compound  space group  case  functional  remark  result
BaMgAg2In2  C2/m  Rb substituting for Ba, 1 in 4  DFT-LDA  doubtful: it includes the strain energy of another functional's geometry  substitution energy 1.29 eV
CrNi<sub>9</sub>Al<sub>2</sub>  P4/mmm, No. 123  -  r2SCAN meta-GGA  -  width of hyperbolic range 0.00 eV; mean interband ε2 from 800 to 2500 nm 59
RbSb2Se4  P-1  holes  r2SCAN+SOC  The undoped crystal's own electrons and holes change the coefficient by 10 μV/K or more up to 10¹⁸ per cm³ at 900 K, and the second set's often at heavier doping and lower temperature too. Those values hang on the gap, and on giving electrons and holes the same relaxation time. r2SCAN usually makes a gap too narrow. HSE06 gives these bands a gap of 1.56 eV  highest power factor over relaxation time (300 K) 6.6 ×10¹⁰ W/(m K² s); highest power factor over relaxation time (600 K) 14 ×10¹⁰ W/(m K² s); highest power factor over relaxation time (900 K) 19 ×10¹⁰ W/(m K² s)
thulium nitride (100) with a tantalum disilicide (0001) overlayer  -  -  r2SCAN+rVV10  -  shortest distance across 1.86 Å; interface dipole 1.40 eV